Computed values

SmAuS2 in R-3m, rhombohedral by r²SCAN (remark: 4f moments left out) → total spin moment per formula unit 0.00 μB
Sr4Cu2O7 in P4/mbm, tetragonal by r2SCAN+U → total spin moment per formula unit 0.00 μB
AcPaHf2N4 in R-3m by r²SCAN → total spin moment per formula unit 0.00 μB
LiSrMoN3 in Pna21, orthorhombic by r²SCAN → total spin moment per formula unit 0.00 μB